Compound	Symmetry	Method	Remark	Energy relative to the Pm-3m structure [meV/atom]
rhenium trioxide (ReO3)	P6322	PET-OMat-S (machine-learned potential)	-	102.4
copper germanide (Cu3Ge)	P63/mmc	rVV10	doubtful: it includes the strain energy of another functional's geometry	-16.20